{"compound": "KCaNb2O6", "space_group": "#65", "system": "shear strain of +1.5% between the [010] and [001] directions", "method": "optB88-vdW", "computed band gap [eV]": 0.0}
{"compound": "KFeCl4 (potassium tetrachloroferrate(III))", "space_group": "#52", "method": "hybrid DFT (HSE06)", "computed band gap [eV]": 3.8}